Calculated properties

- TaTiGe [Fmmm, orthorhombic]: r²SCAN electron-phonon coupling constant λ 0.369, conduction-electron mean free path at 300 K 4.506 nm